Calculated properties

## Ca3BPO3 in P63/mmc
DFT-r2SCAN results
volume of the unit cell: 262.3 Å³
number of formula units Z: 2